First-principles data

Task: estimate the r2SCAN result for Te_Si substitutional impurity at the Ti5Si3(10-11)∥Si(001) interface (0.56×10¹⁴/cm²) (remark: an idealized interface; this method failed its lab check).
Answer: change in the conduction-band Schottky barrier with dopant segregation (doped − undoped) -0.01 eV

Q: What does HSE06 give for Bi in place of Si at the interface of C54-TiSi2(311) on Si(111) (1.3×10¹⁴ per cm²) (remark: an idealized interface; the same calculation in r2SCAN failed its lab check)?
A: The change in the conduction-band Schottky barrier with dopant segregation (doped − undoped) is -0.12 eV.

Q: What does HSE06 give for Si impurity on the Ga site at the Pt(311)/GaN(10-10) interface (2.02×10¹⁴/cm²) (remark: a lone dopant may differ; an idealized interface; the same calculation in r2SCAN failed its lab check on Si and Ge)?
A: The change in the conduction-band Schottky barrier with dopant segregation (doped − undoped) is -0.68 eV.

Q: What does r2SCAN give for P_Ge substitutional impurity at the NiGe(101)∥Ge(111) interface (1.79×10¹⁴/cm²) (remark: an idealized interface; this method failed its lab check)?
A: The change in the conduction-band Schottky barrier with dopant segregation (doped − undoped) is 0.03 eV.

Q: What does r2SCAN give for phosphorus replacing silicon at the interface between NiSi(001) and Si(001) (1.12×10¹⁴/cm²) (remark: an idealized interface; this method failed its lab check)?
A: The change in the conduction-band Schottky barrier with dopant segregation (doped − undoped) is -0.14 eV.

Q: What does HSE06 give for Mg in place of Ga at the interface of TiN(111) on GaN(10-10) (3.03×10¹⁴ per cm²) (remark: a lone dopant may differ; an idealized interface; the same calculation in r2SCAN failed its lab check on Si and Ge)?
A: The change in the conduction-band Schottky barrier with dopant segregation (doped − undoped) is 0.90 eV.